When PrS3Sc (Pnma) is calculated with r2SCAN (remark: 4f levels left out), the energy above hull is 0.0 meV/atom and the density is 4.15 g/cm³.